Formula, Space group, Functional, Remark, Result
FeScO3, "Pnma, no. 62", r²SCAN, -, modulus of elasticity in shear 88 GPa; elastic modulus 230 GPa
Cd2OTe, "I-42d, no. 122", r²SCAN+rVV10, without scattering by electrons, "a-axis lattice thermal conductivity at 300 K (r2SCAN, phonon BTE) 2.05 W/m-K; κL along b at 300 K (r2SCAN, phonon BTE) 2.05 W/m-K; r2SCAN BTE lattice thermal conductivity along c at 300 K 1.88 W/m-K; average lattice thermal conductivity κL at 300 K without isotope scattering (Boltzmann transport equation, r2SCAN) 2.01 W/m-K; κL along the highest-κ direction at 300 K (r2SCAN, BTE) 2.05 W/m-K"